Computed values

* CaBe2Ge2 (space group P4/nmm): r2SCAN meta-GGA unit-cell volume 158.3 Å³, number of formula units Z 2